DFT results

Task: estimate the HSE result for F substituting for O in Ba2HfNbO6 [I4/mmm] (1 in 18) (remark: doubtful: the cell isn't fully relaxed).
Answer: ΔE_sub 1.07 eV

Task: estimate the r²SCAN result for Ba2Cu(OH)6 (barium hexahydroxocuprate(II)) [P2_1/c].
Answer: hole effective mass along b 12 mₑ and effective hole mass along a direction tilted 26° from the normal to the b–c plane 47 mₑ

Q: What does r²SCAN give for alpha-calcium zinc phosphate?
A: The energy above hull (E_hull) is 0.0 meV/atom, the cohesion energy is 5.14 eV atom⁻¹ and the calculated density is 3.64 g cm⁻³.

Task: estimate the r2SCAN + spin-orbit coupling result for free carriers (electrons) in Ga2GeO5 [Pnnm].
Answer: thermoelectric power at 600 K and a carrier density of 1e+18 cm⁻³ -436 uV/K, thermoelectric power at 600 K and a carrier density of 1e+19 cm⁻³ -243 uV/K and thermoelectric power at 600 K and a carrier density of 1e+20 cm⁻³ -87 uV/K

Task: estimate the r2SCAN+U result for weberite-type Ag2NiCrF7 [Imma].
Answer: bulk modulus K 85 GPa

Q: What does r2SCAN+rVV10 give for amorphous Sn45Si29Ga26 oxide (remark: a learned potential made the glass)?
A: The harmonic specific heat at 500 K is 0.558 J/g·K and the harmonic specific heat at 600 K is 0.582 J/g·K.

Task: estimate the r²SCAN result for Zr3Pd12In [P4/mmm].
Answer: C11 263 GPa, C12 137 GPa, C13 137 GPa, C33 257 GPa, C44 96.5 GPa and C66 99.1 GPa

Q: What does r2SCAN+U give for the (011) surface of CeB2O4Cl [P-1] (ending in O over BO, from the bulk band edges)?
A: The surface electron affinity χ is 3.78 eV.

Q: What does r²SCAN give for Hf2CoGe [Amm2]?
A: The total magnetic moment per atom is 0.00 μB per atom.

Q: What does HSE give for Hf3MnPd12 [P4/mmm]?
A: The atomic volume is 15.7 A^3/atom.

Q: What does r2SCAN+rVV10 give for C18H24N10O12Zn [P-1]?
A: The N 2p electron count per atom (filled states) is 3.3, the mean energy of the filled nitrogen 2p states measured from the valence band edge is -5.16 eV, the H 1s electron count per atom (filled states) is 0.5 and the mean energy of the filled hydrogen 1s states measured from the valence band edge is -6.31 eV.

Q: What does r2SCAN+rVV10 shifted to the HSE06 gap give for C4H8N10O2 [P-1]?
A: The refractive index at 589 nm in a direction 35° from the a axis is 1.51, the refractive index n at 27° from [010] (λ = 589 nm) is 1.83 and the refractive index at 589 nm in a direction 55° from the a axis is 2.24.

Task: estimate the HSE result for ScCuPb [F-43m] (constrained to the ScAuPb lattice).
Answer: density of states N(E) averaged over approximately E_F ± 0.2 eV 0.133 states/eV per atom

Task: estimate the r²SCAN result for La2Cu2O5 [P42/m].
Answer: vibrational Helmholtz free energy at 50 K 53 meV/atom, vibrational Helmholtz free energy at 100 K 51 meV/atom, vibrational Helmholtz free energy at 200 K 40 meV/atom, vibrational Helmholtz free energy at 298 K 20 meV/atom, vibrational Helmholtz free energy at 600 K -78 meV/atom and vibrational Helmholtz free energy at 1000 K -267 meV/atom

Task: estimate the r2SCAN+U result for BaMoO3 [P4/mmm].
Answer: calculated density 6.89 g cm⁻³
Measurements on BaMoO3 (cubic perovskite, Pm-3m) find a density of 7.08 g/cm³ (theoretical density).

Q: What does r²SCAN give for Ba3Pd2Zn4 [C2/m]?
A: The perceptual lightness L* is 80, the redness (a*) is -1, the b* coordinate in CIELAB colour space is 9 and the chroma in the CIE L*a*b* colour space is 9.

Q: What does r²SCAN give for MgAlNbWN4 [P3m1]?
A: The bulk modulus K is 280 GPa.

Task: estimate the GGA-PBEsol result for As2Sb2Se3Te3 [Pm].
Answer: density of states N(E) averaged over approximately E_F ± 0.2 eV 0.151 states/eV per atom

Q: What does r²SCAN give for CoRu4Ga5 [P4/mmm]?
A: The calculated VBM–CBM gap is 0.00 eV.

Q: What does r²SCAN give for Nb3In [Pm-3n]?
A: The dω/dP of the highest-frequency phonon is 1.0 cm-1/GPa, the Grüneisen parameter of the highest-frequency mode is 0.83, the minimum mode Grüneisen parameter for frequencies at or above 50 cm-1 is 0.83 and the B_0 is 161 GPa.

Q: What does r2SCAN with HSE06 band edges give for Al at the Zn position (Al_Zn) in ordered Cd0.5Zn0.5S [Pna2_1] (Δμ at the growth limit of lowest defect ΔH_f)?
A: The midgap formation energy is -0.61 eV.

Q: What does r²SCAN give for BaMg2Si2O7 [C2/c] (at T = 300 K)?
A: The frequency at 50% cumulative lattice thermal conductivity is 48 cm⁻¹ and the frequency at 90% cumulative lattice thermal conductivity is 309 cm⁻¹.

Q: What does r²SCAN give for the (211) surface of LiZr3TaN6 [Ia-3]?
A: The E_surf is 1.13 J/m².

Task: estimate the r²SCAN result for Hf3Co2In3 [P-62m].
Answer: interband imaginary permittivity ε″ at 0.5 eV 49, interband imaginary permittivity ε″ at 0.75 eV 37, interband imaginary permittivity ε″ at 1 eV 21, interband imaginary permittivity ε″ at 1.25 eV 25, interband imaginary permittivity ε″ at 1.5 eV 26 and interband imaginary permittivity ε″ at 2 eV 28